Ni₀.₃₂Fe₀.₃Ta₀.₂P₀.₁₈ glass | r2SCAN (remark: a learned potential made the glass; this method failed its lab check) | vibrational thermal conductivity at 300 K 0.60 W/(m K)
amorphous Fe60Y19B14Si7 | r2SCAN (remark: a learned potential made the glass; this method failed its lab check) | vibrational thermal conductivity at 300 K 0.61 W/(m K)
Co₀.₈₆B₀.₁₄ glass | r2SCAN (remark: a learned potential made the glass; this method failed its lab check) | vibrational thermal conductivity at 300 K 0.99 W/(m K)
amorphous Fe42Co31Mo15Ta12 | r2SCAN (remark: a learned potential made the glass; some cells are partly ordered; this method failed its lab check) | vibrational thermal conductivity at 300 K 0.68 W/(m K)
Fe₀.₇₁Zr₀.₀₇B₀.₂₂ glass | r2SCAN (remark: a learned potential made the glass; this method failed its lab check) | vibrational thermal conductivity at 300 K 0.86 W/(m K)
Fe₀.₆₂Co₀.₁₂B₀.₂₆ glass | r2SCAN (remark: a learned potential made the glass; this method failed its lab check) | vibrational thermal conductivity at 300 K 0.92 W/(m K)
Fe₀.₆₆Zr₀.₁₇Ga₀.₁Mo₀.₀₇ glass | r2SCAN (remark: a learned potential made the glass; this method failed its lab check) | vibrational thermal conductivity at 300 K 0.71 W/(m K)
W₀.₆₈Fe₀.₁₆Mo₀.₁₆ glass | r2SCAN (remark: a learned potential made the glass; some cells are partly ordered; this method failed its lab check) | vibrational thermal conductivity at 300 K 0.56 W/(m K)